First-principles data

formula	space group	method	result
HfTiGaC	No. 164	AM05	unit cell volume (8 atoms) 117.2 Å³
MnCo2Ge	I4/mmm	GGA-PBEsol	cell volume (8 atoms) 90.33 Å³; volume per atom 11.29 Å³
Pb₂HfNbO₆	No. 123	DFT-LDA	unit cell volume (10 atoms) 131.8 Å³; volume per atom 13.18 Å³
La₂PdPtGa₂N₂	No. 11	PET-OMat-S (machine-learned potential)	cell volume 286.7 Å³; number of formula units Z 2; volume per atom 17.92 Å³
Pt₂SOTe₂	No. 8	optPBE-vdW	conventional cell volume 234.7 Å³; number of formula units Z 2
V6Mo3Al2Zn	Immm	MACE-MPA-0 (machine-learned potential)	unit cell volume (Z = 2) 338.2 Å³
CsAlSi	P63/mmc	r²SCAN	unit cell volume 196.4 Å³; number of atoms in the cell 6
HfTiC2	Pmmn	r2SCAN+SOC	volume of the unit cell (8 atoms) 90.74 Å³; volume per atom 11.34 Å³